Simulation summary

crystal; space group; method; result
Ag3InGa2Se6; I-4; r²SCAN; unit cell volume (48 atoms) 1244 Å³
Pt6NiB3; Cm; PBE; "unit cell volume 503.2 Å³; number of atoms in the cell 40; volume per atom 12.58 Å³"
CsAgSe4; P2_12_12_1; r²SCAN+rVV10; "cell volume V 719.8 Å³; number of formula units Z 4"
Sn2SiGe2; Cm; r²SCAN; unit cell volume (20 atoms) 535.1 Å³
Li4Ba3As4; Immm; HSE06; "cell volume 531.3 Å³; number of formula units Z 2"
TlInP2; I-42d; r²SCAN+rVV10; "volume of the conventional unit cell 421.1 Å³; number of atoms in the cell 16"
Pd3InSn2; P6_3/mmc; PET-OMAD-S (machine-learned potential); "unit cell volume (12 atoms) 239.3 Å³; volume per atom 19.94 Å³"
Bi2ScAlO6; P4/mmm; MACE-MPA-0 (machine-learned potential); "volume of the conventional unit cell 123.6 Å³; number of formula units Z 1; volume per atom 12.36 Å³"
L12 ZrRh3; -; r²SCAN; "unit-cell volume 60.68 Å³; number of formula units Z 1"
Cs2Cu3InF12; C2/m; r²SCAN; "unit-cell volume 568.8 Å³; number of atoms in the cell 36; volume per atom 15.80 Å³"
Ba2CaUO6; Fm-3m; r²SCAN+U; "cell volume V 658.8 Å³; number of formula units Z 4"
CdPtF6; R-3; r²SCAN; "unit cell volume (hexagonal axes) 331.0 Å³; number of formula units Z 3"